At the r2SCAN+U level, BaVSi2O7 (space group I4/m) shows a volume of the unit cell (Z = 4) of 571.6 Å³.

At the r2SCAN+D3(BJ) level, MgHgZnSe₃ (space group Cm, No. 8) shows a unit cell volume (12 atoms) of 307.0 Å³.